PBE0-1/3 gives CdZn4STe4 (I-4, No. 82) a calculated E_gap of 3.26 eV. In experiments on K0.5Bi0.5TiO3 (alloy, P4mm), the optical gap is 3.01 eV (ceramic, direct, UV-visible). MS2 gives KBiTi2O6 (Pma2, No. 28) a calculated E_gap of 2.76 eV. HSE06 predicts that CuMn5Cl12 (C2/m) has a calculated E_gap of 2.03 eV. HISS gives TiMnTe4 (P-3m1, No. 164) (under 1 GPa) a calculated E_gap of 0.00 eV. r2SCAN predicts that La5Ni2B2N5 (I4/mmm, No. 139) has a calculated E_gap of 0.00 eV. r2SCAN gives TaMoVCrC2 (Pm) (2 + 2 superlattice) a calculated E_gap of 0.00 eV. r2SCAN+rVV10 gives KTl2TaSe4 (I-42m, No. 121) a calculated E_gap of 2.39 eV. HSE06 predicts that SrZnSb (P6_3/mmc, No. 194) has a calculated E_gap of 0.00 eV. HSE06 gives LiCuZrSeS2 (Cmcm, No. 63) a calculated E_gap of 0.92 eV. GW (G0W0 from HSE06) predicts that CaBi2GeO6 (R3) has a calculated E_gap of 4.45 eV. r2SCAN predicts that K2ScPaS4 (P2/m, No. 10) has a calculated E_gap of 0.00 eV. HSE06 predicts that Co5Ge (P-3m1) (at 2.5 GPa) has a calculated E_gap of 0.00 eV.